{"formula": "LaYNiPd", "sg": "Amm2, No. 38", "xc": "r²SCAN", "interband ε2 (0.5 eV)": 54, "interband ε2 (0.75 eV)": 38, "interband ε2 (1 eV)": 23, "interband ε2 (1.25 eV)": 20, "interband ε2 (1.5 eV)": 18, "interband ε2 (2 eV)": 18}